According to GGA-PBEsol, monoclinic FeSO₄ [C2/c] (remark: another spin order may be lower) has a magnetic moment of 4.00 μB per formula unit. At the r²SCAN level, tetragonal Hf₄Cs₂Sb₄ON [P4/mmm] shows a total magnetic moment of 0.00 μB per formula unit.